Computed values

Crystal; Symmetry; Functional; Theoretical excess of the least direct gap over the band gap, by the optimally tuned hybrid [eV]
chalcopyrite GaCuTe2; #122; an optimally tuned hybrid (PBE-based, with a spin-orbit correction); 0.00